First-principles data

r²SCAN+rVV10 gives Hf–Ta–O glass (21.9 at.% Hf, 9.8 at.% Ta and 68.3 at.% O) (remark: a learned potential made the glass) a harmonic specific heat at 500 K of 0.327 kJ/(kg K) and a harmonic specific heat at 600 K of 0.338 kJ/(kg K).
r²SCAN+rVV10 gives amorphous Ge15Te78Se7 (remark: a learned potential made the glass) a harmonic specific heat at 100 K of 0.174 kJ/(kg K), a harmonic specific heat at 150 K of 0.194 kJ/(kg K), a harmonic specific heat at 200 K of 0.202 kJ/(kg K), a harmonic specific heat at 250 K of 0.207 kJ/(kg K), a harmonic specific heat at room temperature of 0.209 kJ/(kg K) and a harmonic specific heat at 400 K of 0.212 kJ/(kg K).
r²SCAN+rVV10 predicts that GeAsSe glass (atomic ratio Ge:As:Se = 23:9:68) (remark: a learned potential made the glass) has a harmonic specific heat at 500 K of 0.316 kJ/(kg K) and a harmonic specific heat at 600 K of 0.318 kJ/(kg K).